When an isolated Ga solute atom in Zr₆Co₁₆Si₇ G phase is calculated with r2SCAN (remark: it replaces Si), the heat of solution ΔH_sol at the solubility limit is 0.17 eV and the volume change ΔV is 4.3 Å³ per solute atom.
When C₆H₁₂CuN₆O₁₀ (P1̄) is calculated with r2SCAN+U+rVV10, the electric field gradient (EFG) Vzz at copper nuclei is -19.4 ×10²¹ V/m², the η of the EFG at Cu is 0.20, the magnitude of CQ(Cu) is 103 MHz and the highest Cu NQR frequency is 51.9 MHz.
We ran r2SCAN on CaMg₂Se₃ (Immm) and found that its K/μ is 1.53, its longitudinal sound velocity is 5.29 km/s, its speed of sound (transverse waves) is 3.13 km/s, its average acoustic velocity is 3.46 km/s, its Debye temperature (ΘD) is 365 K and its κ_min is 0.81 W/m-K.
When a (011̄2)-oriented surface of Sc₄N₃ (R3̄m) (terminated by half a layer of Sc over half a layer of N, half a layer of Sc and N) is calculated with r2SCAN, the E_vac − EF is 2.90 eV.
We ran r2SCAN + spin-orbit coupling on conduction electrons in omeiite (OsAs₂) (Pnnm) (remark: The undoped crystal's own electrons and holes change the coefficient by 10 μV/K or more up to 10¹⁸ per cm³ at 600 K and up to 10¹⁹ at 900 K, and the second set's often at heavier doping and lower temperature too. Those values hang on the gap, and on giving electrons and holes the same relaxation time. r2SCAN usually makes a gap too narrow. HSE06 gives these bands a gap of 1.20 eV) and found that its maximum power factor per unit relaxation time (PF/τ) for Seebeck magnitudes ≥ 100 μV/K at 300 K is 26 ×10¹⁰ W/(m K² s).
We ran HSE06 on La₂MnVS₆ (P2₁/c) and found that its electronic part of the relative permittivity (εel) is 10.5, its RI is 3.24, its refractive index anisotropy (Δn) is 0.550, its below-bandgap Fresnel reflectance is 0.279 and its electronic part of the polarisability (αel) is 38.2 Å³ per formula unit.
We ran r2SCAN+rVV10 on MoSAt (F4̄3m) and found that its electric field gradient (EFG) Vzz at molybdenum nuclei is 1.39 ×10²¹ V/m², its η of the EFG at Mo is 0.00, its magnitude of CQ(Mo) is 0.740 MHz, its highest Mo NQR frequency is 0.222 MHz, its electric field gradient (EFG) Vzz at sulfur nuclei is -4.44 ×10²¹ V/m² and its η of the EFG at S is 0.00.
We ran HSE06 on strontium tetrachloroaluminate (I4₁/acd) and found that its electronic part of the relative permittivity (εel) is 2.42, its RI is 1.55, its refractive index anisotropy (Δn) is 0.009, its below-bandgap Fresnel reflectance is 0.047 and its electronic part of the polarisability (αel) is 24.8 Å³ per formula unit.
When cadmium hafnate (R3̄) (fixed CaHfO₃ cell) is calculated with B1WC, the calculated energy gap is 4.21 eV.
We ran r2SCAN+rVV10 on glassy Ag₀.₁₃Ge₀.₁₉Sb₀.₃₈Te₀.₃ (remark: a learned potential made the glass; this method failed its lab check; its conductivities tend to be low) and found that its AF thermal conductivity at 600 K is 0.170 W/m-K.
We ran HSE06 on Ba₃MgFe₂O₉ (P3̄m1) and found that its calculated energy gap is 0.00 eV.
We ran HSE06 on YSF (P63/mmc) and found that its calculated energy gap is 3.58 eV.